DFT results

With r2SCAN, we obtain for CaP3 in P-1 a shear elastic modulus of 32.5 GPa, an elastic modulus (E) of 81.4 GPa, a Poisson's ratio σ of 0.25, a crystal density of 2.72 g/cc, an incompressibility K of 53.5 GPa and an A^U of 2.9.
With r2SCAN, we obtain for Lu$_2$Hf$_2$O$_5$Se$_2$ in I4/mmm a harmonic average of the effective mass of holes over crystal directions of 0.532 m0.
With r2SCAN, we obtain for Sr$_2$MgAg$_3$Sn$_4$ in P$\bar{4}$m2 a V$_{zz}$ at the Sr nucleus of 2.92 ×10²¹ V/m², a η$_Q$(Sr) of 0.10, an absolute value of the nuclear quadrupole coupling constant of strontium of 21.5 MHz, a max. NQR freq. (Sr) of 3.59 MHz, a V$_{zz}$ at the Mg nucleus of -0.57 ×10²¹ V/m² and a η$_Q$(Mg) of 0.00.
Calculations on perovskite zinc metagermanate in Pnma with r2SCAN (remark: without LO-TO splitting) yield a highest optical phonon frequency at Γ of 759 cm⁻¹.
With r2SCAN, we obtain for SrCuScSe2S in Cmcm an electron Fröhlich parameter α$_e$ of 1.34, a conduction-band polaron binding energy of 42 meV, a polaron-renormalized electron effective mass of 0.84 m0, a hole Fröhlich parameter α$_h$ of 1.30, a hole polaron binding energy of 40 meV and a polaron effective mass m$_p$* (holes) of 0.71 m0.
With r2SCAN, we obtain for the Ge–Zn antisite pair in zinc germanium arsenide in P$\bar{4}$m2 (charge: 0) a formation energy of a pair of neighbouring anti-site defects of 0.34 eV.
With r2SCAN, we obtain for Rh4Ir5 in I4/mmm a ρλ figure of merit along the worst transport axis of 5.15 ×10⁻¹⁶ Ω m².
With r2SCAN, we obtain for a (103) slab of Ba$_8$Hf$_3$Ta$_4$O$_{24}$ in I4/mmm (remark: perhaps lowered by a distortion) a γ$_{surf}$ of 1.36 J m⁻².
Calculations on V2MnCo2NiSb3 in Imm2 with r2SCAN yield a bulk modulus of 127 GPa.
With rVV10, we obtain for C6Br4O6Ru2 in C2/m (+1.2% shear strain between [100] and [010]) an E$_{strained}$ − E$_{unstrained}$ of 0.048 meV atom⁻¹ and a σ$_{shear}$ of 0.068 GPa.
With r2SCAN, we obtain for Ni$_7$GaAs$_2$ in I4/mmm an elastic modulus c$_{11}$ of 244 GPa, an elastic modulus c$_{12}$ of 138 GPa, an elastic modulus c$_{13}$ of 160 GPa, an elastic modulus c$_{33}$ of 229 GPa, an elastic modulus c$_{44}$ of 99.7 GPa and an elastic modulus c$_{66}$ of 88.7 GPa.
Calculations on Ba3Ag2Ga4 in C2/m with r2SCAN yield a color coordinate L* of 77, an a* (CIELAB colour) of 0.00, a b* of 23 and a CIELAB chroma C* of 23.